Calculated properties

Q: What does r2SCAN+rVV10 with HSE06 band edges give for a Cd vacancy in rhombohedral CdGaSbSe (space group No. 160) (remark: further charges may be stable)?
A: The unpaired-spin count for q = -1 is 1 and the unpaired-spin count for q = -2 is 0.00.

Q: What does r2SCAN with HSE06 band edges give for Ba at the Rb position in monoclinic Mo₄O₁₆Rb₄Th (space group No. 15) (site 8f at 0.23 0.25 0.65) (remark: further charges may be stable)?
A: The unpaired-spin count for q = +1 is 0.00 and the unpaired-spin count for q = 0 is 1.

Task: estimate the r2SCAN with HSE06 band edges result for a Nb vacancy in tetragonal Nb₂NiRuSn₂ (space group No. 122).
Answer: unpaired-spin count for q = 0 1 and unpaired-spin count for q = -2 1

Task: estimate the r2SCAN with HSE06 band edges result for Si at the N position in monoclinic CCl₂N₂Sr₂ (space group No. 12) (remark: further charges may be stable).
Answer: unpaired-spin count for q = +3 0.00, unpaired-spin count for q = 0 1 and unpaired-spin count for q = -1 0.00

Q: What does r2SCAN with HSE06 band edges give for interstitial Al in chalcopyrite copper aluminum disulfide (space group No. 122)?
A: The unpaired-spin count for q = +3 is 0.00, the unpaired-spin count for q = +2 is 1, the unpaired-spin count for q = +1 is 0.00, the unpaired-spin count for q = 0 is 1 and the unpaired-spin count for q = -1 is 0.00.

Task: estimate the r2SCAN with HSE06 band edges result for a La-on-W antisite defect in β-La₂O₆W (site 4a at 0.04 0.38 0.13) (remark: further charges may be stable).
Answer: unpaired-spin count for q = +3 0.00, unpaired-spin count for q = +2 1, unpaired-spin count for q = +1 0.00, unpaired-spin count for q = -1 0.00 and unpaired-spin count for q = -3 0.00

Q: What does r2SCAN with HSE06 band edges give for an Al-on-Sn antisite defect in orthorhombic Al₂Ca₂O₉Sn₂ (space group No. 60)?
A: The unpaired-spin count for q = +2 is 1, the unpaired-spin count for q = +1 is 0.00, the unpaired-spin count for q = 0 is 1 and the unpaired-spin count for q = -1 is 0.00.

Q: What does r2SCAN with HSE06 band edges give for Pb on Nb's site in Pb2NbO2(SeO3)2Cl (space group P21) (remark: further charges may be stable)?
A: The unpaired-spin count for q = 0 is 1 and the unpaired-spin count for q = -1 is 0.00.

Task: estimate the r2SCAN with HSE06 band edges result for Zr at the La position in monoclinic Ba₂LaO₆Ta (space group No. 12) (remark: further charges may be stable).
Answer: unpaired-spin count for q = +1 0.00 and unpaired-spin count for q = 0 1

Q: What does r2SCAN with HSE06 band edges give for a La vacancy in monoclinic Ca₂LaNbO₆ (space group No. 7)?
A: The unpaired-spin count for q = +2 is 1, the unpaired-spin count for q = +1 is 0.00, the unpaired-spin count for q = 0 is 1, the unpaired-spin count for q = -1 is 0.00 and the unpaired-spin count for q = -3 is 0.00.

Task: estimate the r2SCAN with HSE06 band edges result for C on O's site in Ag2CdO4 (space group I41/a).
Answer: unpaired-spin count for q = +1 1, unpaired-spin count for q = 0 2 and unpaired-spin count for q = -1 1

Q: What does r2SCAN with HSE06 band edges give for As at the Se position in monoclinic Ag₂Se₃Si (space group No. 14) (site 4e at 0.34 0.18 0.02)?
A: The unpaired-spin count for q = 0 is 1 and the unpaired-spin count for q = -1 is 0.00.